AgSbF6 in Ia-3; r²SCAN; energy above the ground-state hull: 0.0 meV/atom; crystal binding energy relative to isolated atoms: 3.56 eV atom⁻¹; density: 4.97 g/cc; E_form (SOC): -2.218 eV atom⁻¹; vs expt.: density 4.75 g/cm³ (KSbF6 type, cubic, pycnometry)